When a Cr atom occupying a Zn lattice site in ordered Cd₀.₂₅Zn₀.₇₅Se (P4̄3m) is calculated with r²SCAN with HSE06 band edges, the unpaired electrons (charge +1) is 3, the unpaired electrons (charge 0) is 4 and the unpaired electrons (charge -1) is 5. When a Mg atom occupying an Al lattice site in TlAlGeS₃ (P2₁/m) (in the growth that favours it most) is calculated with r²SCAN with HSE06 band edges, the formation energy with Fermi level at valence band top (charge 0) is 0.41 eV and the formation energy with Fermi level at valence band top (charge -1) is 0.42 eV. When an Al atom occupying a Ge lattice site in rhombohedral germanium telluride is calculated with r²SCAN+rVV10 with HSE06 band edges, the emission width at 300 K (hole capture at charge -1) is 0.17 eV. When the As vacancy in anorpiment (arsenic trisulfide) (site 2i at 0.06 0.14 0.33) is calculated with r²SCAN+rVV10 with HSE06 band edges, the zero phonon line (electron capture at charge 0) is 1.69 eV and the relaxation energy (electron capture at charge 0) is 1.25 eV. We ran r2SCAN meta-GGA on Nb4VW3 (Pmmn) and found that its states at the Fermi level is 0.88 per eV per atom. We ran r²SCAN+rVV10 on a-HfO₂-Al₂O₃-ZrO₂ (molar ratio 77.5:15.6:6.9) (remark: a learned potential made the glass; this method failed its lab check; its conductivities tend to be low) and found that its Allen-Feldman thermal conductivity (100 K) is 0.399 W/(m K), its Allen-Feldman thermal conductivity (150 K) is 0.569 W/(m K), its Allen-Feldman thermal conductivity (200 K) is 0.704 W/(m K), its Allen-Feldman thermal conductivity (250 K) is 0.805 W/(m K), its Allen-Feldman thermal conductivity (400 K) is 0.974 W/(m K) and its Allen-Feldman thermal conductivity (500 K) is 1.03 W/(m K). When the complex formed by Si on the N site and a B atom occupying a Si lattice site in β-silicon nitride is calculated with r2SCAN meta-GGA (remark: B_Si–Si_N(0) can rearrange into a lower defect; B_Si–Si_N can rearrange into a lower defect), the metastable transition level above valence band (0/-1) is 3.54 eV. We ran DFT (PBEsol) on sodium metasilicate (Cmc2₁) and found that its formation energy is -2.39 eV per atom. As measured, it has a formation enthalpy of -1554.9 kJ/mol (298 K). When C₁₀H₄F₄O₂ (P1̄) is calculated with r²SCAN+rVV10, the mean Bader basin volume (C) is 10.1 Å³, the mean Bader basin volume (H) is 3.6 Å³, the mean Bader basin volume (O) is 16.1 Å³ and the mean Bader basin volume (F) is 15.5 Å³. We ran r²SCAN with spin–orbit coupling on free holes in AlRhO₃ (P6₃/mmc) (remark: The holes are so heavy that they may hop rather than move in bands, which the calculation assumes) and found that its Seebeck coefficient at 300 K (doping 1e+18 per cm³) is 830 μV/K, its Seebeck coefficient at 300 K (doping 1e+19 per cm³) is 632 μV/K, its Seebeck coefficient at 300 K (doping 1e+20 per cm³) is 434 μV/K and its Seebeck coefficient at 300 K (doping 1e+21 per cm³) is 237 μV/K. We ran r2SCAN meta-GGA on Mn₃NiIr₄ (Pmmm) and found that its field gradient Vzz (Ni) is 1.39 ×10²¹ V/m², its field gradient's asymmetry (Ni) is 0.28, its quadrupole coupling size (Ni) is 5.45 MHz and its highest NQR line (Ni) is 2.76 MHz. We ran r²SCAN with spin–orbit coupling on MgTi₂FeIr₂Al₂ (P4̄m2) and found that its magnetic anisotropy constant is 1.01 MJ/m³ and its magnetic anisotropy energy is 0.72 meV per magnetic atom. When Tl₂AgBrCl₃ (Amm2) is calculated with r²SCAN+rVV10, the electrons per atom (filled shells, Tl 6s) is 2.0, the band centre from the valence band top (filled shells, Tl 6s) is -3.40 eV, the electrons per atom (filled shells, Tl 6p) is 0.8, the electrons per atom (filled shells, Ag 4d) is 9.5, the band centre from the valence band top (filled shells, Ag 4d) is -3.95 eV and the electrons per atom (filled shells, Br 4p) is 5.3. When Ca₂AgSi₃ (Fmmm) is calculated with r2SCAN meta-GGA, the shear modulus is 49.1 GPa, the Young's modulus is 119 GPa, the Poisson ratio is 0.21, the density is 3.51 g/cm³, the hydrostatic bulk modulus is 62.8 GPa and the universal anisotropy index is 0.88. When Rh3Pt7 (C2/m) is calculated with r2SCAN meta-GGA, the computed band gap with spin-orbit coupling is 0.00 eV. We ran vdW-DF on ordered Tl₂Se₂.₅Te₀.₅ (I4/m) (at 2 GPa) and found that its density of states within about 0.2 eV of the Fermi level is 0.534 states/eV per atom. When the (001) Ba₃Sn₅ surface (Cmcm) (Sn termination above BaSn₃) is calculated with r2SCAN meta-GGA, the work function is 4.02 eV. We ran r²SCAN with HSE06 band edges on Cr on Zn's site in chalcopyrite ZnSiP2 (I-42d) and found that its zero phonon line (electron capture at charge +1) is 1.36 eV, its relaxation energy (electron capture at charge +1) is 0.14 eV, its mean phonon energy (electron capture at charge +1) is 41 meV, its lower bound on the Huang Rhys factor (electron capture at charge +1) is 3.5, its classical barrier to nonradiative capture (electron capture at charge +1) is 2.54 eV and its emission peak if radiative (electron capture at charge +1) is 1.21 eV. We ran r2SCAN meta-GGA on Zr₄Zn₂N (Fd3̄m) and found that its states at the Fermi level per eV per atom of its element (Zr 4d) is 1.10, its states at the Fermi level per eV per atom of its element (Zn 3d) is 0.025 and its states at the Fermi level per eV per atom of its element (N 2p) is 0.081. We ran DFT (PBEsol) on Pt2Mo-type MoNi₂ (-1.5% biaxial strain in the (001) plane) and found that its lowest optical phonon at the zone centre (negative if imaginary) is 169.8 cm⁻¹. When Mo₄GaPbC₂ (P6̄m2) (on the lattice of Mo4GaGeC2) is calculated with r²SCAN-L, the density of states within about 0.2 eV of the Fermi level is 0.538 states/eV per atom. When the H interstitial in Ag₄CdGe₂S₇ (Cc) is calculated with the study of a defect (r²SCAN, against HSE06's band edges), the defect's formation energy in mid-gap, under the growth that favours it is 1.06 eV. When Pb₄SnF₁₀ (R3̄m) is calculated with r²SCAN shifted to the HSE06 gap, the refractive index at long wavelengths is 1.83, the electronic permittivity is 3.34, the refractive index at 589 nm is 1.87, the birefringence at long wavelengths is 0.000, the birefringence at 589 nm is 0.001 and the Abbe number is 30. We ran r²SCAN+rVV10 on RbMnP (P4/nmm) (at 600 K) and found that its frequency below which heat is carried in 100 nm grains (50%) is 54 cm-1 and its frequency below which heat is carried in 100 nm grains (90%) is 131 cm-1. When Zr₂NiAs₄ (P4̄m2) is calculated with PET-OMat-S (machine-learned potential), the volume is 18.2 Å³ per atom. When CsBa2Mn2F11 (I4/mmm) is calculated with HSE06 hybrid DFT, the computed least direct gap is 3.80 eV. When MgPdIn₄ (I4/mcm) is calculated with r2SCAN meta-GGA, the mean Bader charge (Mg) is 1.52 e, the mean Bader charge (Pd) is -1.27 e and the mean Bader charge (In) is -0.06 e. When ZrTiMoPt (F4̄3m) is calculated with r2SCAN meta-GGA, the volume is 16.8 Å³ per atom. When a Mo atom occupying a Si site in a-N₁₈.₁₈O₄₅.₄₅Si₃₆.₃₆ is calculated with HSE06 hybrid DFT (remark: this method missed its lab check in oxides; a learned potential made the glass; HSE06 spreads holes too much in silica), the standard deviation over sites of the vertical level above valence band (charge +2 to +1) is 0.52 eV, the standard deviation over sites of the vertical level above valence band (charge +1 to 0) is 0.42 eV, the standard deviation over sites of the vertical level above valence band (charge 0 to +1) is 0.49 eV, the standard deviation over sites of the vertical level above valence band (charge 0 to -1) is 0.17 eV and the standard deviation over sites of the vertical level above valence band (charge -1 to 0) is 0.67 eV. We ran r2SCAN meta-GGA on MgTi₂Fe₈Ga (R3m) and found that its volume is 13.1 Å³ per atom. When interstitial Zr in ZrSnS3 (Pnma) (in the growth that favours it most) is calculated with r²SCAN+rVV10 with HSE06 band edges (remark: further charges may be stable), the formation energy with Fermi level in mid gap is 1.18 eV. When Ga₄AlInN₆ (Cmmm) (-0.8% uniaxial strain along [001]) is calculated with PET-OMat-S (machine-learned potential), the volume is 10.2 Å³ per atom.